Computed values

Q: What does r2SCAN meta-GGA give for substitutional Sr on the Y site (Sr_Y) in InPdPtY (P6₃mc, no. 186) (1/8 substitution)?
A: The unit cell dimension a is 4.572 angstrom, the c is 9.020 angstrom, the mean dopant-site bond length (CN = 8) is 3.089 angstrom and the relative variation of the volume per atom is 1.144 %.

Q: What does r2SCAN meta-GGA give for substitutional Ir on the Co site (Ir_Co) (site 1 of 8) in Co₂VNbGe₂ (Pm, no. 6) (1/16 substitution)?
A: The unit cell dimension a is 7.914 angstrom, the lattice parameter b is 3.960 angstrom, the c is 11.88 angstrom, the mean dopant-site bond length (CN = 8) is 2.520 angstrom and the relative variation of the volume per atom is 1.272 %.